formula  symmetry  theory  result
VPt6Ga  P4/mmm  DFT (r2SCAN)  energy of formation -0.52 eV/atom
InP₃  R3̄m  DFT (r2SCAN)  reflectance (450 nm) 43 %; reflectance (550 nm) 46 %; reflectance (633 nm) 49 %; reflectance (650 nm) 49 %